When orthorhombic HfCr2N [Cmmm] is calculated with PET-OMat-S (machine-learned potential), the conventional cell volume is 99.19 Å³ and the number of atoms in the cell is 8.